Computed values

crystal	space group	system	method	remark	specific surface energy [J m⁻²]
CsBaVO4 (111) surface	Pnma	-	r²SCAN	-	0.44
La5Pt2	C2/c	(110) surface, ending in La over LaPt	r²SCAN	-	0.91
Ge2NbOF7 (10-3) surface	Pc	-	r2SCAN+rVV10	-	0.26
GaB3N3P	P3m1	(11-20) surface, 7.2 Å film	optPBE-vdW	doubtful: it includes the strain energy of another functional's geometry	0.04
Sb3Se4 (201) surface	C2/m	-	r2SCAN+rVV10	-	0.12
PuRu (110) surface	Pm-3m	9.4 Å film	GGA-PBEsol	doubtful	1.38
Er2CuGe6 (111) surface	Amm2	-	r²SCAN	-	0.94
AgCuGa2Se4 (110) surface	I-4	-	r²SCAN	perhaps lowered by a distortion	0.65
Cs2RbBiTe3	P213	(111) surface	r2SCAN+rVV10	-	0.28
Li2CaAu3 (0001) surface	P6_3/mmc	-	r²SCAN	-	0.81
CrCoSi	Pnma	(112) surface	r²SCAN	-	2.37
Ti2MoSb (110) surface	P4/mmm	4.8 Å film	optB88-vdW	doubtful: it includes the strain energy of another functional's geometry	1.15
BaSrFe4O8	P-31m	(0001) surface, ending in half a plane of BaO2 over 2 Fe	r2SCAN+U	-	1.26
Ta2W3Si10 (17-1) surface	C2/m	-	r²SCAN	-	2.14
KBa12Ir4 (411) surface	Im-3	-	r2SCAN+rVV10	-	0.43
CoAs2O6 (11-20) surface	P-31m	9.6 Å film	DFT-LDA	not the ground state; doubtful: it includes the strain energy of another functional's geometry	1.60
Sr2Cu3O5 (100) surface	Cmmm	5.8 Å film	HISS	doubtful: it includes the strain energy of another functional's geometry	0.90
NaGe3SbTe5 (10-14) surface	R3m	-	r2SCAN+rVV10	may be polar	0.43
Ba2SrO3 (102) surface	Fddd	BaSrO2-terminated, with Ba2O2 beneath	r²SCAN	-	0.56
PbGeS2	R3m	(10-11) surface	r2SCAN+rVV10	-	0.38
Zr8Au (100) surface	I4/mmm	4.8 Å film	DFT-LDA	doubtful: it includes the strain energy of another functional's geometry	2.16
SrPdIn2 (100) surface	Cmcm	SrPdIn2-terminated, with SrPdIn2 beneath	r²SCAN	-	0.93
ordered K1.5Na0.5PO3F (10-10) surface	P-3m1	terminated by half a layer of KNa, with 2 O beneath	r²SCAN	-	0.45
SrSc2In3 (101) surface	P4/mmm	3.5 Å film	HSE	doubtful: it includes the strain energy of another functional's geometry	1.10